Simulation summary

crystal & symmetry & method & remark & result \\
\hline
Sc3Pd2Sn4 & P-6 & r2SCAN & - & cell volume V 191.2 Å³; number of atoms in the cell 9 \\
Ru5Rh & Amm2 & r2SCAN & - & unit-cell volume 162.2 Å³; number of atoms in the cell 12 \\
orthorhombic IrNiCoSi6 & Imm2 & PET-OMat-S (machine-learned potential) & - & volume of the unit cell 249.9 Å³; number of formula units Z 2 \\
tetragonal AcNaF4 & P4/mmm & r2SCAN & - & cell volume V (6 atoms) 97.26 Å³ \\
Zr2Ni2Ga & P4/mbm & r2SCAN & - & conventional cell volume 160.5 Å³; number of atoms in the cell 10; volume per atom 16.05 Å³ \\
GaTe & R3m & r2SCAN+D3(BJ) & - & unit cell volume (hexagonal axes, 12 atoms) 364.0 Å³; volume per atom 30.33 Å³ \\
monoclinic TaTiSi4 & C2/m & PBEsol & - & unit cell volume (Z = 4) 343.3 Å³ \\
orthorhombic Al4NiPtAgRu & Pmmm & HSE12s & - & cell volume V (Z = 1) 109.1 Å³ \\
rhombohedral caesium hexafluoroosmate(V) & R-3 & r2SCAN & doubtful: two programs disagree under PBEsol & unit-cell volume (hexagonal axes, Z = 3) 427.6 Å³ \\
monoclinic ZnCd5Te6 & C2/m & MACE-MPA-0 (machine-learned potential) & - & unit cell volume (24 atoms) 714.0 Å³ \\
Cs2HgGeBr6 & P4/mmm & SevenNet-l3i5 (machine-learned potential) & - & unit cell volume 724.9 Å³; number of atoms in the cell 20 \\
trigonal Ga3AsSb2 & P3m1 & LDA & - & unit cell volume 158.0 Å³; number of formula units Z 1 \\
LiIrCu & C2/m & r2SCAN & - & unit cell volume (Z = 4) 151.1 Å³ \\
tetragonal Sn3AlPt12 & P4/mmm & r2SCAN & - & volume of the conventional unit cell 254.6 Å³; number of atoms in the cell 16 \\
cubic Cu2RbP & Fd-3m & HSEsol & - & unit cell volume 964.5 Å³; number of formula units Z 8; volume per atom 30.14 Å³ \\
monoclinic BiAuPtBaSb & P21/m & MACE-MPA-0 (machine-learned potential) & - & unit cell volume 272.1 Å³; number of formula units Z 2; volume per atom 27.21 Å³ \\